Al₂CaSb₂O₇ in #148 (temperature: 900, bands: hse06, carriers: electrons, doping: 19) was studied in r²SCAN's bands fitted to HSE06's (with spin-orbit coupling), where its band gap of the bands used, in HSE06 with spin-orbit coupling equals 4.42 eV.
BiCuSe2 in Pnma (temperature: 600, bands: hse06, carriers: electrons, doping: 19) was studied in r²SCAN's bands fitted to HSE06's (with spin-orbit coupling), where its band gap of the bands used, in HSE06 with spin-orbit coupling equals 0.84 eV.
Within r²SCAN's bands fitted to HSE06's (with spin-orbit coupling), ZnMg₂S₃ in #36 (temperature: 600, bands: hse06, carriers: electrons, doping: 19) is found to have a band gap of the bands used, in HSE06 with spin-orbit coupling of 4.22 eV.
Within r²SCAN's bands fitted to HSE06's (with spin-orbit coupling), BaSe₂ in #140 (temperature: 600, bands: hse06, carriers: electrons, doping: 19) is found to have a band gap of the bands used, in HSE06 with spin-orbit coupling of 1.67 eV.
AlGa₁₂InN₁₄ in #143 was studied in r²SCAN's bands fitted to HSE06's (with spin-orbit coupling), where its band gap of the bands used, in HSE06 with spin-orbit coupling equals 3.08 eV.